DFT results

| compound | symmetry | method | result |
|---|---|---|---|
| CoMnF6 | C2/c | r²SCAN+U | volume of the conventional unit cell 784.0 Å³; number of formula units Z 8; volume per atom 12.25 Å³ |
| HfGe2Si3N8 | Cm | DFT-PBEsol | cell volume V 272.6 Å³; number of formula units Z 2 |
| chalcopyrite BeSiN2 | #122 | DFT-r2SCAN | volume of the unit cell 133.5 Å³; number of atoms in the cell 16; volume per atom 8.342 Å³ |
| magnesium oxide MgO | #156 | rigid-ion Morse (force field) | unit cell volume 121.2 Å³; number of formula units Z 5 |
| RhCu8 | I4/mmm | BEEF-vdW | cell volume (18 atoms) 226.3 Å³ |
| In3GaP3As | #160 | DFT-PBEsol | volume of the conventional unit cell (hexagonal axes) 593.5 Å³; number of formula units Z 3 |
| Cs2CdTiS4 | Fddd | r²SCAN+rVV10 | unit cell volume (64 atoms) 2024 Å³ |
| intermetallic Sc4NiPt5 | #12 | DFT-r2SCAN | unit cell volume (Z = 2) 345.8 Å³ |
| vanadium indium oxide VInO2 | #166 | DFT-HSE06 | conventional cell volume (hexagonal axes) 155.0 Å³; number of atoms in the cell 12 |
| lithium magnesium nickel oxide LiMg2NiO4 | #12 | r²SCAN+U | unit cell volume 141.4 Å³; number of atoms in the cell 16; volume per atom 8.840 Å³ |
| NiGe | Pm-3m | WC | unit-cell volume 25.26 Å³; number of atoms in the cell 2 |
| SnSi5C6 | #157 | PET-OMAD-S+D3(BJ) (machine-learned potential) | unit cell volume (12 atoms) 131.3 Å³ |